Simulation summary

r2SCAN+U predicts that orthorhombic Mn$_{4}$La$_{2}$Ba$_{2}$O$_{11}$ in Cmmm (T = 600 K) has a lattice contribution to the thermal conductivity parallel to a of 2.1 W m⁻¹ K⁻¹, a lattice thermal conductivity along [010] of 2.0 W m⁻¹ K⁻¹ and a κ$_{lat}$ (c axis) of 2.8 W m⁻¹ K⁻¹.
r2SCAN predicts that rhombohedral rubidium beryllium fluoroborate in R$\bar{3}$c (T = 300 K) has a lattice contribution to the thermal conductivity parallel to a of 4.7 W m⁻¹ K⁻¹, a lattice thermal conductivity along [010] of 4.7 W m⁻¹ K⁻¹ and a κ$_{lat}$ (c axis) of 1.2 W m⁻¹ K⁻¹.
r2SCAN+U gives monoclinic vanadium(III) oxyfluoride in P2$_{1}$ (T = 600 K) a κ$_{ph}$ of 6.5 W m⁻¹ K⁻¹, a lattice thermal conductivity without isotope scattering of 6.5 W m⁻¹ K⁻¹, a lattice thermal conductivity of a polycrystal with 100 nm grains of 5.4 W m⁻¹ K⁻¹, a lattice thermal diffusivity of 1.9 mm²/s, a constant-volume heat capacity of 3.51 MJ/(m³ K) and a heat-capacity-weighted relative anharmonic linewidth (% of phonon frequency) of 2.6.
r2SCAN gives monoclinic NaYPO$_{4}$F in C2/m (T = 300 K) a κ$_{ph}$ of 2.0 W m⁻¹ K⁻¹, a lattice thermal conductivity without isotope scattering of 2.0 W m⁻¹ K⁻¹, a lattice thermal conductivity of a polycrystal with 100 nm grains of 1.7 W m⁻¹ K⁻¹, a lattice thermal diffusivity of 0.78 mm²/s, a constant-volume heat capacity of 2.51 MJ/(m³ K) and a heat-capacity-weighted relative anharmonic linewidth (% of phonon frequency) of 5.2.